When TaRh3 (R-3m) is calculated with SOGGA, the volume of the conventional unit cell (hexagonal axes) is 169.3 Å³, the number of atoms in the cell is 12 and the volume per atom is 14.11 Å³.
When K2WCl6 (Fm-3m) is calculated with PBEsol, the unit cell volume is 896.1 Å³ and the number of formula units Z is 4.
We ran r2SCAN on MgPbS2 (P4/mmm) and found that its unit-cell volume is 91.27 Å³ and its number of formula units Z is 1.
We ran PBEsol on Co2PdNi3 (P3m1) and found that its unit cell volume (Z = 1) is 67.37 Å³.
When ordered GaP0.25As0.75 (Amm2) is calculated with PBEsol, the volume of the unit cell (16 atoms) is 351.7 Å³ and the volume per atom is 21.98 Å³.
We ran PBE on ScFeC (P42/mmc) and found that its volume of the conventional unit cell (6 atoms) is 78.54 Å³.
We ran r2SCAN on K4Cd4As2BiSb (I4mm) and found that its cell volume (Z = 2) is 726.6 Å³ and its volume per atom is 30.27 Å³.
When Bi2Te3 (R-3m) is calculated with PBEsol+D3(BJ), the conventional cell volume (hexagonal axes, Z = 3) is 486.3 Å³.
When aeschynite-type YCrWO6 is calculated with r²SCAN+U, the cell volume V is 412.6 Å³ and the number of atoms in the cell is 36.
We ran r²SCAN+rVV10 on FeMnCo2Pt8 (P-31m) and found that its volume of the unit cell is 171.1 Å³ and its number of atoms in the cell is 12.
When NbW3S3Se5 (P3m1) is calculated with r²SCAN+D3(BJ), the unit cell volume is 238.1 Å³ and the number of atoms in the cell is 12.
We ran PBE+D3(BJ) on Sb2S3 (antimony sulfide) (Pnma) and found that its unit cell volume is 468.2 Å³ and its number of atoms in the cell is 20.
We ran PBEsol on TiMo (Pm-3m) and found that its volume of the conventional unit cell is 30.56 Å³ and its number of atoms in the cell is 2.
We ran r2SCAN on Ba4Tl3InBi3As (Cm) and found that its cell volume V is 931.5 Å³ and its number of formula units Z is 2.
We ran LDA on VHfSi2 (Pmmm) and found that its unit-cell volume (4 atoms) is 57.84 Å³.
We ran r2SCAN on Ag4Ir4O13 (F-43m) and found that its unit cell volume is 1021 Å³ and its number of formula units Z is 4.
We ran r2SCAN on PtAu3Al8 (Pm-3m) and found that its conventional cell volume is 214.3 Å³ and its number of formula units Z is 1.
We ran PET-MAD-S 1.6+D3(BJ) (machine-learned potential) on KNaBeGeF6 (R3) and found that its unit cell volume (hexagonal axes) is 472.8 Å³, its number of formula units Z is 3 and its volume per atom is 15.76 Å³.
We ran r²SCANh on KPb2SbTe4 (C2/m) and found that its cell volume is 573.4 Å³, its number of atoms in the cell is 16 and its volume per atom is 35.84 Å³.
We ran mBEEF on HgAl2Te4 (P-42m) and found that its volume of the conventional unit cell is 231.0 Å³ and its number of formula units Z is 1.
We ran r2SCAN on cubic CaSiO3 perovskite (Pm-3m) and found that its unit-cell volume is 45.55 Å³ and its number of atoms in the cell is 5.
We ran PET-OMat-S (machine-learned potential) on α-cristobalite SiO2 (P41212) and found that its unit cell volume is 183.2 Å³ and its number of atoms in the cell is 12.
When TiVN2 (R-3m) is calculated with PBEsol, the unit cell volume (hexagonal axes, Z = 6) is 213.0 Å³.
When Ca2BiH (R-3m) is calculated with r2SCAN, the volume of the unit cell (hexagonal axes, 12 atoms) is 307.8 Å³ and the volume per atom is 25.65 Å³.